| formula | symmetry | functional | result |
|---|---|---|---|
| KSiBO4 | P-6 | r2SCAN | unit cell volume 163.2 Å³; number of atoms in the cell 14 |
| Cr4AlS8 | F-43m | PET-OMat-S (machine-learned potential) | unit-cell volume 841.6 Å³; number of formula units Z 4 |
| Cd6S3Se2Te | P4/mmm | PBE | volume of the unit cell 278.4 Å³; number of atoms in the cell 12 |
| O3-NaTiO2 | - | r2SCAN | cell volume V (hexagonal axes) 125.4 Å³; number of atoms in the cell 12 |
| Mg2Cd2ZnCuO6 | Cm | PBEsol | cell volume V (24 atoms) 313.7 Å³; volume per atom 13.07 Å³ |
| Gd2CuS4 | I4/mmm | SevenNet-0 (machine-learned potential) | unit cell volume (Z = 2) 289.5 Å³; volume per atom 20.68 Å³ |
| PbSnSeTe | P4/mmm | PET-OMat-S (machine-learned potential) | conventional cell volume (4 atoms) 127.4 Å³ |
| RbScZr2O2N2 | P63mc | r2SCAN | cell volume V (16 atoms) 213.6 Å³ |
| Rb2Bi4O11 | C2/m | r2SCAN | conventional cell volume (68 atoms) 1243 Å³ |
| Ga5Sb4As | R3m | PET-OMat-S (machine-learned potential) | unit cell volume (hexagonal axes) 863.3 Å³; number of formula units Z 3; volume per atom 28.78 Å³ |
| Mn2NbAl | Fm-3m | PBEsol | unit-cell volume (Z = 4) 208.5 Å³; volume per atom 13.03 Å³ |
| IAtCl2 | P-1 | r²SCAN+D3(BJ) | unit cell volume 284.9 Å³; number of formula units Z 2 |
| RbLi2Bi | Pmmn | SCAN | unit cell volume 249.4 Å³; number of formula units Z 2 |
| In2BP2As | Cm | PET-OMat-S (machine-learned potential) | unit cell volume (Z = 2) 256.8 Å³ |
| Sc2Pd3Ag | P4mm | LDA | unit cell volume 97.24 Å³; number of atoms in the cell 6 |
| MgPtGa | I4mm | PBEsol | volume of the conventional unit cell 93.78 Å³; number of formula units Z 2 |
| V2O5 (vanadia) | Pnma | r²SCAN+rVV10 | unit cell volume 346.6 Å³; number of atoms in the cell 28 |
| MoB2O6 | P2/c | r2SCAN | cell volume 452.9 Å³; number of atoms in the cell 36 |
| Sc3CoAl3Ge2 | P-62m | SevenNet-l3i5 (machine-learned potential) | unit cell volume (9 atoms) 153.4 Å³; volume per atom 17.04 Å³ |
| MgBeS2 | I-42d | HSE06 | cell volume (Z = 4) 289.0 Å³ |
| YGaAl2N4 | C2/m | PBEsol | cell volume (16 atoms) 162.5 Å³; volume per atom 10.16 Å³ |
| LiAgI2 | P4/mmm | r2SCAN | volume of the unit cell 113.4 Å³; number of atoms in the cell 4; volume per atom 28.35 Å³ |
| K2Ac2Ti3O10 | I4/mmm | r2SCAN | conventional cell volume (Z = 2) 461.4 Å³ |
| MgAl3SiP5 | P1 | r2SCAN | cell volume 1241 Å³; number of formula units Z 6 |